Compound & Space group & Case & Method & Remark & Result \\
\hline
B2 NiGa & Pm$\bar{3}$m, cubic & - & r2SCAN meta-GGA & - & resistivity ρ at 300 K 10.3 micro-ohm cm \\
Sr$_2$AlH$_4$I$_3$ & P2$_1$, monoclinic & - & PBEsol ΔSCF & - & Stokes shift of the Ce³⁺ emission 0.45 eV; energy gap from the Ce³⁺ 5d level up to the bottom of the conduction band 1.70 eV \\
Rb$_2$Au$_3$ & Immm, orthorhombic & - & r²SCAN+rVV10 & - & solar absorptivity of a planar surface 57 %; −ε$_1$/ε$_2$ at 1064 nm 0.00; reflectance (1064 nm) 29 %; luminous transmittance in daylight (10 nm film) 42 %; reflectance difference between polarizations at 1064 nm 36 points \\
Sc$_3$CdO & Pm$\bar{3}$m, cubic & element: Cd & PBEsol, harmonic & - & PBEsol rms displacement of Cd along one axis at 298 K 0.078 Å \\
VNbCB & R3m, rhombohedral & - & MACE-MPA-0 (machine-learned potential) & - & elastic stiffness constant C$_{44}$ 215.1 GPa; Poisson's ratio (Voigt–Reuss–Hill average) 0.251; v$_L$ (polycrystal) 8.787 km/s; transverse wave speed c$_T$ in a polycrystalline solid 5.066 km/s; θ$_D$^el 761.9 K \\
Ti3NbN4 & R-3m & (11-20) surface, 7.4 Å film & WC & - & computed energy band gap 0.00 eV \\
Cu$_3$TeS$_3$Cl & R3m, rhombohedral & - & PW91 & doubtful & direction-averaged hole mass m$_h$ (harmonic mean) 0.947 m_0 \\
NaSbF$_6$ & Fm$\bar{3}$m, cubic & - & DFT (PBE) & - & compression modulus 20 GPa \\
Ce3Co3As4 & I-43d & - & DFT (PBE) & - & ρ 8.06 g cm⁻³; energy relative to competing phases 113 meV per atom; cohesive energy (E$_{coh}$) 4.85 eV/atom; density of states at the Fermi level 1.73 per eV per atom \\
Rb$_2$TlAlF$_6$ & Fm$\bar{3}$m, cubic & - & r²SCAN0 & - & total magnetic moment per atom 0.00 μ_B/atom \\
HfTiN$_2$ & P4/mmm, tetragonal & - & DFT (PBE) & - & average DOS within approximately ±0.4 eV of the Fermi level 0.392 states/eV per atom \\
CaYScTe$_2$Se$_2$ & P2/m, monoclinic & - & DFT (PBEsol) & doubtful & electron band mass 0.32 m_0 \\
Y6PdBr10 & P-1 & - & an independent-particle absorption spectrum (r²SCAN+rVV10, shifted to HSE06's gap) & - & birefringence Δn at 589 nm 0.213; 589 nm refractive index 2.08; computed absorption onset offset E$_{onset}$ − E$_g$ 0.15 eV \\
K$_2$Mn$_3$Te$_4$ & Ibam, orthorhombic & - & r2SCAN meta-GGA & - & enthalpy of formation -0.91 eV/atom \\
ScTaO$_4$ & I4$_1$md, tetragonal & - & HSE06 hybrid DFT & - & computed E$_g$ (direct) 5.12 eV \\
PbCO3 & R-3c & - & HSE06 hybrid DFT & - & ε$_∞$ 3.46; lowest optical phonon frequency at Γ -54 cm^-1; highest Γ-point phonon frequency including LO–TO splitting 1534 cm^-1 \\